{"formula": "rock-salt NaCl", "sg": "Fm-3m", "xc": "PET-MAD-S 1.6 (machine-learned potential)", "cell volume V (8 atoms) [Å³]": 175.8}
{"formula": "MgGa₂GeP₄", "sg": "Pc", "xc": "DFT-r2SCAN", "cell volume V [Å³]": 338.9, "number of atoms in the cell": 16}
{"formula": "Fe₆ZnGe", "sg": "P4/mmm", "xc": "DFT-HSE06", "remark": "doubtful: it relaxed to a cell whose proportions differ from the given one's by over 8%", "cell volume V (Z = 1) [Å³]": 103.0}
{"formula": "La₂Ni₈AlGa", "sg": "P-6m2", "xc": "PET-OMat-S (machine-learned potential)", "cell volume V [Å³]": 179.5, "number of formula units Z": 1, "volume per atom [Å³]": 14.95}